Simulation summary

| crystal | symmetry | case | lab value | theory | result |
|---|---|---|---|---|---|
| VAg2As2 | R-3m | - | - | r2SCAN+rVV10 | formation energy from the elements -0.1 eV atom⁻¹ |
| SrxCa1−xWO4 (x = 0.5) | I4_1/a | substitutionally disordered alloy | - | r2SCAN | volume 14 Å^3/atom |
| Y4Ir3Ga16 | P4/mmm | 193Ir Mössbauer spectrum | - | r2SCAN | mean isomer shift δ with respect to metallic iridium -0.18 mm/s |
| C8H2I3NO4Pb | P3_1 | - | - | r2SCAN+rVV10 | shortest N–H bond length 1.01 Å; shortest C–O bond length 1.25 Å; shortest C–N bond length 1.38 Å; shortest C–C distance 1.39 Å; shortest C–I bond length 2.10 Å; shortest Pb–O bond length 2.45 Å |
| BiSbF8 | P2_1/m | - | - | HSE06 | electronic dielectric constant 2.43; RI 1.56; double refraction 0.073; optical reflectivity at photon energies below Eg 0.047; αel 11.0 Å³ per formula unit |
| Sc5NpN6 | C2/m | - | - | r2SCAN | electronic density of states at the Fermi level N(EF) 0.18 per eV per atom |
| Rb2In2B2P4O16(OH)2 | P-1 | - | - | r2SCAN | B/G 1.96; longitudinal speed of sound 5.34 km s⁻¹; transverse sound velocity 2.94 km s⁻¹; average elastic wave velocity vm 3.28 km s⁻¹; TD 421 K; κph,min 1.2 W/(m K) |
| Hf2Cu | P4/mmm | - | - | HSE06 | DOS near EF (about ±0.2 eV) 0.848 states/eV per atom |
| Pt12AuSb3 | P4/mmm | - | - | r2SCAN | R(450 nm) 61 %; R(550 nm) 60 %; R(633 nm) 59 %; R(650 nm) 59 % |
| Pt3Cu2 | R-3m | - | - | MEAM (force field) | lowest optical-branch frequency at the BZ center (negative for an imaginary mode) 42.04 cm^-1 |
| perovskite CaMoO3 | - | - | - | r2SCAN+U | ΔG(*OH) -0.59 eV; η_OER 1.42 V; ΔG_O* − ΔG_OH* 0.59 eV |
| HZO | Pc | Mg_Hf–V_O complex, alloy in an ordered configuration | - | HSE06 | pairing energy (Mg_Hf^{2-} + V_O^{2+} ⇌ (Mg_Hf–V_O)^{0}, positive if bound) 1.48 eV; pairing energy (Mg_Hf^{2-} + V_O^{+} ⇌ (Mg_Hf–V_O)^{-}, positive if bound) 0.78 eV; pairing energy (Mg_Hf^{2-} + V_O^{0} ⇌ (Mg_Hf–V_O)^{2-}, positive if bound) 0.10 eV; pairing energy (Mg_Hf^{2-} + V_O^{2-} ⇌ (Mg_Hf–V_O)^{4-}, positive if bound) -0.46 eV |
| 1T-hafnium disulfide | P-3m1 | Ta_Hf center | - | r2SCAN+rVV10 with HSE06 band edges | E_ZPL (hole capture, initial charge 0) 1.19 eV; dFC (hole capture, initial charge state 0) 0.28 eV; ⟨ħω⟩ (h⁺ capture, initial q = 0) 32 meV; lower bound on the Huang–Rhys factor S for hole capture in charge state 0 8.6; classical barrier for nonradiative hole capture in charge state 0 0.74 eV; free-to-bound emission peak (radiative hole capture, initial q = 0) 0.91 eV |
| HfSnS4 | P2/m | - | - | HSE06+D3 | total magnetic moment per atom 0.0 μB/atom |
| calcium hexaboride | Pm-3m | - | formation enthalpy = -28.6 kcal/mol, or -0.177 eV/atom (298 K) | r2SCAN0 | formation energy from the elements -0.5 eV atom⁻¹ |
| Li4NAt | Pbcm | - | - | r2SCAN | energy above the convex hull 27 meV per atom; mass density 3.70 g/cm^3; formation energy with SOC -0.644 eV atom⁻¹ |
| cubic BaFeO3 | Pm-3m | at 6 GPa | - | PBEsol+U | lowest optical-branch frequency at the BZ center (negative for an imaginary mode) 183.5 cm^-1 |
| Ag3Sc(PO4)2 | C2/m | - | - | r2SCAN | formation energy from the elements -2.0 eV atom⁻¹ |
| RuS2(100) grown on LiF(100) | - | - | - | r2SCAN+rVV10 | ideal work of separation 0.320 J m⁻²; shortest nearest-neighbor distance across the interface 2.79 Å; interface dipole 0.146 eV |
| BiTeI | P3m1 | - | - | r2SCANh | static relative permittivity 26 |
| Ba6Bi2ON | Fm-3m | - | - | r2SCAN+rVV10 | Ba 5p PDOS per atom integrated over occupied states 5.9; EF-referenced center of mass of the occupied Ba 5p partial DOS -14.56 eV; Bi 6s PDOS per atom integrated over occupied states 1.8; EF-referenced center of mass of the occupied Bi 6s partial DOS -10.93 eV; Bi 6p PDOS per atom integrated over occupied states 4.7; EF-referenced center of mass of the occupied Bi 6p partial DOS -2.50 eV |
| FePd4PtP | P4/mmm | - | - | r2SCAN | compression modulus 195 GPa |
| Tl2VI4Cl2 | C2/m | - | - | r2SCAN+U+rVV10 | mn* at 3° to the bc-plane normal 3.6 m0; effective mass mn* for electrons 3° away from the c axis 7.7 m0; electron effective mass along b 8.9 m0 |
| SrPdCl6 | R-3 | - | - | r2SCAN | mass density 3.250 g/cm^3; mean nearest-neighbor separation 2.410 Å; length of lattice vector a 6.355 Å; c 17.82 Å; average distance from the Cl site to the atoms in its nearest-neighbour shell 2.331 Å |